At the r2SCAN meta-GGA level, BiScS₃ (R3c, rhombohedral) shows a largest shear thickness coupling k2 of 8.3 %, a largest clamped film e31f of 1.12 C/m² and a largest harvesting figure of 3.1 GPa.
At the r2SCAN meta-GGA level, langasite-type CTAS shows a largest shear thickness coupling k2 of 3.0 %, a largest clamped film e31f of 0.77 C/m² and a largest harvesting figure of 4.8 GPa.
According to r2SCAN meta-GGA, Li2CaHfF8 (I-4) has a largest shear thickness coupling k2 of 0.6 %, a largest clamped film e31f of 0.18 C/m² and a largest harvesting figure of 0.51 GPa.
At the r2SCAN meta-GGA level, aluminate sodalite Sr₄Al₆O₁₂Se shows a largest shear thickness coupling k2 of 7.3 %, a largest clamped film e31f of 0.55 C/m² and a largest harvesting figure of 3.7 GPa.
According to r2SCAN+rVV10 and r2SCAN, Ba₃Ca₃As₄P₂ (P6̄2m, hexagonal) has a largest shear thickness coupling k2 of 3.3 %, a largest clamped film e31f of 0.37 C/m² and a largest harvesting figure of 1.4 GPa.
At the r2SCAN meta-GGA level, germania (C2, monoclinic) shows a largest shear thickness coupling k2 of 4.0 %, a largest clamped film e31f of 0.26 C/m² and a largest harvesting figure of 1.4 GPa.
According to r2SCAN meta-GGA, Cd₃BeS₄ (I4̄2m, tetragonal) has a largest shear thickness coupling k2 of 2.5 %, a largest clamped film e31f of 0.27 C/m² and a largest harvesting figure of 0.9 GPa.
According to r2SCAN meta-GGA, MgZn₂WN₄ (I4̄2m, tetragonal) has a largest shear thickness coupling k2 of 1.5 %, a largest clamped film e31f of 0.52 C/m² and a largest harvesting figure of 2.4 GPa.
According to r2SCAN+rVV10 and r2SCAN, niobium oxide diiodide (C2, monoclinic) has a largest shear thickness coupling k2 of 40.3 %, a largest clamped film e31f of 0.99 C/m² and a largest harvesting figure of 8.2 GPa.
According to r2SCAN+rVV10 and r2SCAN, ordered Mg₀.₅Zn₀.₅Se (I4̄2d, tetragonal) has a largest shear thickness coupling k2 of 1.2 %, a largest clamped film e31f of 0.17 C/m² and a largest harvesting figure of 0.4 GPa.
According to r2SCAN+U and HSE06, CaMn₄O₆ (P2₁, monoclinic) has a largest shear thickness coupling k2 of 0.5 %, a largest clamped film e31f of 0.29 C/m² and a largest harvesting figure of 0.6 GPa.
According to r2SCAN+rVV10 and r2SCAN, AgGaTeSe (Cc, monoclinic) has a largest shear thickness coupling k2 of 1.9 %, a largest clamped film e31f of 0.25 C/m² and a largest harvesting figure of 0.6 GPa.
At the r2SCAN+rVV10 and r2SCAN level, diindium tritelluride (Imm2, orthorhombic) shows a largest shear thickness coupling k2 of 3.0 %, a largest clamped film e31f of 0.16 C/m² and a largest harvesting figure of 0.2 GPa.
At the r2SCAN meta-GGA level, AgTaP₂O₆(P₂O₇) (P2₁2₁2₁, orthorhombic) shows a largest shear thickness coupling k2 of 0.8 %, a largest clamped film e31f of 0.15 C/m² and a largest harvesting figure of 0.31 GPa.
According to r2SCAN+rVV10 and r2SCAN, BaSrCa2Sb2O (I4mm) has a largest shear thickness coupling k2 of 4.5 %, a largest clamped film e31f of 0.44 C/m² and a largest harvesting figure of 1.2 GPa.
According to r2SCAN meta-GGA, LaAl₃(BO₃)₄ (R32, rhombohedral) has a largest shear thickness coupling k2 of 11.0 %, a largest clamped film e31f of 1.57 C/m² and a largest harvesting figure of 26.7 GPa.
According to r2SCAN+rVV10 and r2SCAN, BaAg₂SnTeSe₃ (P1, triclinic) has a largest shear thickness coupling k2 of 4.4 %, a largest clamped film e31f of 0.46 C/m² and a largest harvesting figure of 1.8 GPa.
According to r2SCAN+U and HSE06, Bi2NiGaO6 (R3) has a largest shear thickness coupling k2 of 7.9 %, a largest clamped film e31f of 1.12 C/m² and a largest harvesting figure of 3.9 GPa.
At the r2SCAN meta-GGA level, Li2SnTeO6 (Pnn2) shows a largest shear thickness coupling k2 of 3.4 %, a largest clamped film e31f of 0.62 C/m² and a largest harvesting figure of 3.2 GPa.
At the r2SCAN meta-GGA level, MgAgAs-type LuNiSb shows a largest shear thickness coupling k2 of 0.9 %, a largest clamped film e31f of 0.37 C/m² and a largest harvesting figure of 0.78 GPa.
According to r2SCAN meta-GGA, ordered HgGe₀.₅Si₀.₅P₂ (I4̄, tetragonal) has a largest shear thickness coupling k2 of 0.7 %, a largest clamped film e31f of 0.31 C/m² and a largest harvesting figure of 0.6 GPa.
At the r2SCAN meta-GGA level, ordered Mg₀.₅Cd₀.₅S (I4̄2d, tetragonal) shows a largest shear thickness coupling k2 of 4.7 %, a largest clamped film e31f of 0.32 C/m² and a largest harvesting figure of 1.5 GPa.
At the r2SCAN meta-GGA level, Sr₃B₆O₁₁F₂ (P2₁, monoclinic) shows a largest shear thickness coupling k2 of 1.9 %, a largest clamped film e31f of 0.29 C/m² and a largest harvesting figure of 1.2 GPa.